{"compound": "BrCl₂Te₆", "space_group": "No. 12", "method": "r²SCAN+rVV10", "conventional cell volume (36 atoms) [Å³]": 1165}
{"compound": "CsKS₂", "space_group": "No. 189", "method": "r²SCAN", "cell volume [Å³]": 429.8, "number of formula units Z": 3}
{"compound": "Au₃PdSc₂", "space_group": "No. 99", "method": "PBEsol", "conventional cell volume (6 atoms) [Å³]": 104.9}
{"compound": "antifluorite Li₂Se", "space_group": "No. 225", "method": "r²SCAN", "volume of the conventional unit cell [Å³]": 214.0, "number of formula units Z": 4}